Calculated properties

At the r²SCAN+rVV10 level, Ca6Sn2NSe [#225] shows a number of electrons in occupied 5s states per Sn atom of 1.7, a mean energy of the filled tin 5s states measured from the Fermi level of -6.27 eV, a number of electrons in occupied 5p states per Sn atom of 4.2, a mean energy of the filled tin 5p states measured from the Fermi level of -0.74 eV, a number of electrons in occupied 2p states per N atom of 4.9 and a mean energy of the filled nitrogen 2p states measured from the Fermi level of -2.22 eV.
According to r²SCAN+rVV10, C8H10Br2MnN4O2 [C2/c] has a number of electrons in occupied 3d states per Mn atom of 5.2, a barycentre of the filled part of the Mn 3d band referenced to the valence band edge E_v of -1.96 eV, a number of electrons in occupied 2p states per C atom of 2.3, a barycentre of the filled part of the C 2p band referenced to the valence band edge E_v of -6.23 eV, a number of electrons in occupied 2p states per O atom of 5.0 and a barycentre of the filled part of the O 2p band referenced to the valence band edge E_v of -4.55 eV.
At the DFT-r2SCAN level, K2Cd(SeO4)2·2H2O [P-1] shows a number of electrons in occupied 4p states per Se atom of 1.4, a barycentre of the filled part of the Se 4p band referenced to the valence band edge E_v of -4.94 eV, a number of electrons in occupied 2p states per O atom of 5.0 and a barycentre of the filled part of the O 2p band referenced to the valence band edge E_v of -2.25 eV.
According to DFT-r2SCAN, MgPdPtGa [#216] has a number of electrons in occupied 4d states per Pd atom of 9.5, a mean energy of the filled palladium 4d states measured from the Fermi level of -3.47 eV, a number of electrons in occupied 5d states per Pt atom of 9.2, a mean energy of the filled platinum 5d states measured from the Fermi level of -3.69 eV, a number of electrons in occupied 4s states per Ga atom of 1.3 and a mean energy of the filled gallium 4s states measured from the Fermi level of -7.49 eV.